## Fe₃Pt₂Ni₃ in P4̄m2
SevenNet-l3i5 (machine-learned potential) results
unit cell volume (8 atoms): 98.39 Å³